We ran PBEsol on HSE06 bands + spin-orbit coupling on TiSiC<sub>2</sub> (No. 115) (-1% (110) biaxial strain) (remark: doubtful) and found that its p-type carrier mobility at 300 K (orientational average) is 157.2 cm2/V·s, its average hole drift mobility in the plane of strain at 300 K is 176.3 cm2/V·s and its μ<sub>h</sub>,⊥ (⊥ to strained plane, T = 300 K) is 118.8 cm2/V·s.